| crystal | symmetry | method | E_above_hull [meV atom⁻¹] | cohesive energy [eV/atom] | ρ [g/cm³] |
|---|---|---|---|---|---|
| P2S7 | P21/c | r2SCAN+rVV10 | 0.0 | 3.35 | 2.16 |